SiC [P63mc], V migration by the interstitial mechanism, 4H, charge +2, unpaired electrons: 3
functional: HSE
migration barrier (within the (0 0 1) plane): 3.28 eV

Si, N diffusing interstitially, diamond-cubic, q=-1
functional: CCSD(T) embedded in RPA+
remark: HSE06's gap at that k-point is only 0.20 eV in one structure, and the RPA is unsure at small gaps; HSE06's own value at that k-point differs by 0.67 eV from that with the cell's usual sampling, so the defect's levels disperse or its state differs; The program warned of excitonic_instability
migration barrier (in all three dimensions): 0.40 eV

tetragonal GeO2 [P42/mnm, No. 136], Ge-vacancy-assisted migration of Ge-site W, rutile, q=-2
functional: r²SCAN
migration barrier (along [0 0 1]): 4.57 eV
top of the highest hop in which the guest moves: 4.07 eV
upper bound on the migration barrier (in all three dimensions): 5.68 eV

CrB-type YSi, migration of the Si vacancy, path: the easiest
functional: r²SCAN on a learned potential's paths
migration barrier: 0.95 eV

Al2O3, Cu diffusing interstitially, θ-phase, q=+1
functional: r²SCAN
remark: this method missed its lab check
migration barrier (along [0 1 0]): 0.07 eV

rock-salt CaSe [Fm-3m, No. 225], Ca diffusing interstitially, ion charge: 2, path: the easiest
functional: r²SCAN+rVV10 on a learned potential's paths
migration barrier: 0.93 eV

BN, Mg migration by the interstitial mechanism, zinc-blende, charge +2
functional: CCSD(T) embedded in RPA+
remark: this method missed its lab check
migration barrier (in all three dimensions): 1.46 eV

L12 FePd3, migration of the Pd vacancy, path: the easiest
functional: r²SCAN on a learned potential's paths
migration barrier: 0.87 eV

scrutinyite (PbO2), migration of the O vacancy, path: the easiest
functional: r²SCAN on a learned potential's paths
migration barrier: 0.77 eV

hexagonal MoS2 [P63/mmc, No. 194], Br diffusing interstitially, bulk 2H, q=-1
functional: r²SCAN
remark: r2SCAN's barrier changed by -0.31 eV from the smaller supercell to the larger, so it may not be converged in the cell's size
migration barrier (within the (0 0 1) plane): 1.01 eV

zinc-blende BeS [F-43m], S migration by the vacancy mechanism, charge: -2, path: the easiest
functional: r²SCAN on a learned potential's paths
migration barrier: 2.43 eV

YF3, Na diffusing interstitially, orthorhombic, q=+1
functional: RPA+ on HSE06's orbitals
remark: this method missed its lab check
migration barrier (along [0 1 0]): 1.26 eV